DFT results

At the r²SCAN level, Nb2W8Mo (C2/m) shows a calculated E_g (with SOC) of 0.00 eV.
According to r²SCAN+rVV10, Y₄SnSbSe₂ (P2/m, monoclinic) has a calculated E_g (with SOC) of 0.00 eV.
At the r²SCAN level, Co₄NiIr₄ (I4/mmm, tetragonal) shows a calculated E_g (with SOC) of 0.00 eV.
At the r²SCAN level, Ca₂Ag₄Ga₃Sn (P4̄m2, tetragonal) shows a calculated E_g (with SOC) of 0.00 eV.
According to HSE06, the random-alloy phase of Sr(In₀.₈₇₅Y₀.₁₂₅)₂O₄ (Pnma, orthorhombic) has a calculated E_g (with SOC) of 3.69 eV and a calculated minimum direct energy gap of 3.85 eV.
According to r²SCAN, Pt₂GeSi₂ (P2₁/m, monoclinic) has a calculated E_g (with SOC) of 0.00 eV.
At the r²SCAN level, La₆RuRhIr₂ (R3, rhombohedral) shows a calculated E_g (with SOC) of 0.00 eV.
At the HSE06 level, CoTeSe2 (P21/m) shows a calculated E_g (with SOC) of 0.00 eV.